First-principles data

According to DFT (r2SCAN), Ba3FN2O2P (C2/c, no. 15) has a formation energy per atom of -2.39 eV per atom.